Computed values

[r2SCAN+U+rVV10] Tl2BaMnBr6 (space group P21/c): Vzz(Tl) = -4.94 ×10²¹ V/m², asymmetry parameter of the electric field gradient at Tl = 0.88, Vzz(Ba) = 3.77 ×10²¹ V/m², asymmetry parameter of the electric field gradient at Ba = 0.64, size of the Ba NMR quadrupolar coupling CQ = 21.5 MHz, max. NQR freq. (Ba) = 11.5 MHz